compound  symmetry  method  volume of the unit cell (26 atoms) [Å³]
SrSb4O6Br2  I4/mmm  vdW-DF3-opt1  459.5